Task: estimate the HSE06 result for MgAuZn2Se4 in #121.
Answer: lowest q = 0 optical phonon frequency ν_opt (minus sign if imaginary) 38.51 cm⁻¹

Task: estimate the r²SCAN result for ZrV2CuN in #123.
Answer: lowest q = 0 optical phonon frequency ν_opt (minus sign if imaginary) 93.98 cm⁻¹

Q: What does r²SCAN give for Ac6SbO12 in #148?
A: The volume per atom is 18 Å^3/atom.

Task: estimate the r²SCAN+rVV10 result for a-Hf0.59Zr0.35Ba0.06O1.94 (remark: a learned potential made the glass).
Answer: 300 K min. thermal conductivity (Cahill-Pohl) 0.91 W/m·K, κ_min (Cahill-Pohl, high-T limit) 1.0 W/m·K, longitudinal elastic wave speed 4.97 km s⁻¹ and transverse elastic wave velocity 2.52 km s⁻¹

Q: What does r²SCAN give for CuAg3 in #12?
A: The n(Cu 3d) per atom summed over filled states is 9.8, the copper 3d band centre (filled states only, Fermi level at zero) is -2.59 eV, the n(Ag 4d) per atom summed over filled states is 9.9 and the silver 4d band centre (filled states only, Fermi level at zero) is -4.86 eV.

Task: estimate the r²SCAN result for Cs2Ga2SeTe3 in #5.
Answer: static ε_r 10

Q: What does HSE06 give for KNi2S2 in #139?
A: The calculated energy gap for one spin direction is 3.18 eV.

Q: What does r²SCAN, with independent particles give for Li2Ba6Zn in Fmmm (gap: HSE06, wavelength: 248, period: 100, width: 30, height: 150)?
A: The n (film, λ = 248 nm) is 0.74 and the film k at 248 nm is 1.35.

Q: What does HSE06 give for AlNbO4 in #65 (biaxially strained by +1% in the (100) plane)?
A: The calculated minimum direct band gap is 3.110 eV, the energy relative to the unstrained structure is 3.558 meV/atom and the half-trace of the in-plane stress tensor (compression negative) is 5.920 GPa.

Task: estimate the r²SCAN with spin–orbit coupling result for holes in ordered Mg0.125Cd0.875O in #156 (remark: The undoped crystal's own electrons and holes change the coefficient by 10 μV/K or more up to 10¹⁹ per cm³ at 600 K and up to 10²⁰ at 900 K, and the second set's often at heavier doping and lower temperature too. Those values, of which some even have their sign reversed, hang on the gap, and on giving electrons and holes the same relaxation time. r2SCAN usually makes a gap too narrow. HSE06 gives these bands a gap of 1.45 eV).
Answer: thermoelectric power (TEP) at 900 K with doping of 1e+18 per cubic centimetre -227 μV/K, thermoelectric power (TEP) at 900 K with doping of 1e+19 per cubic centimetre 26 μV/K, thermoelectric power (TEP) at 900 K with doping of 1e+20 per cubic centimetre 377 μV/K and thermoelectric power (TEP) at 900 K with doping of 1e+21 per cubic centimetre 201 μV/K

Task: estimate the WC result for BaCF in C2/m.
Answer: average electron effective mass 0.90 m₀

Task: estimate the r²SCAN+rVV10 with HSE06 band edges result for nitrogen on the tellurium site in LaGaTe2 in #11 (Wyckoff 2e, fractional coordinates (0.7, 0.25, 0.42), defect formation energy minimized over allowed chemical potentials).
Answer: E_f(q = 0, E_F = E_VBM) 3.27 eV and E_f(q = -1, E_F = E_VBM) 3.28 eV

Task: estimate the r²SCAN with HSE06 band edges result for nitrogen on the oxygen site in rhombohedral BiAlO3.
Answer: emission linewidth at 300 K for electron capture by the 0 charge state 0.57 eV

Task: estimate the HSE06 result for Cu2ZnSnTe2S2 in #5.
Answer: calculated band gap 0.9 eV

Task: estimate the PET-OMat-S (machine-learned potential) result for Zr4TiGa in #123.
Answer: lowest q = 0 optical phonon frequency ν_opt (minus sign if imaginary) 62.38 cm⁻¹

Task: estimate the r²SCAN+rVV10 result for Pa6BCl15 in #229.
Answer: conduction-band density-of-states effective mass 6.2 m₀, effective density of states at the conduction band edge at 300 K 3.9e+20 per cm³, gap to the next-higher conduction band in the same spin channel 0.00 eV, hole effective mass 27 m₀, m_h* (DOS) 18 m₀ and valence-band effective DOS at 300 K 2e+21 per cm³

Task: estimate the HSE12s result for SrIrGe2 in #166.
Answer: elastic-constant Debye temperature T_D 241.3 K

Task: estimate the r²SCAN result for SrTiO3 in #11 (600 K).
Answer: a-axis phonon thermal conductivity κ_ph 2.3 W/m·K, κ_ph ∥ b 4.0 W/m·K and κ_lat (c axis) 1.9 W/m·K

Task: estimate the r²SCAN+U result for NiAuF6 in #148.
Answer: stiffness coefficient c15 -4.1 GPa

Q: What does HSE06 give for Fe2Pd6Au in #69?
A: The calculated band gap is 0.0 eV.

Task: estimate the r²SCAN+U result for Be3Mn4Si3O12Te in P-43n.
Answer: bulk modulus 120 GPa

Task: estimate the r²SCAN result for NaCrSeS in #160 (300 K).
Answer: a-axis phonon thermal conductivity κ_ph 8.6 W/m·K, κ_ph ∥ b 8.6 W/m·K and κ_lat (c axis) 2.5 W/m·K

Task: estimate the r²SCAN result for Pt5SnSi in #123.
Answer: bulk modulus 224 GPa

Q: What does r²SCAN give for Cu2NpO4 in #12?
A: The Np-projected spin moment magnitude from a calculation with spin-orbit coupling is 1.10 Bohr magnetons and the total spin magnetization with SOC is 0.92 μB per formula unit.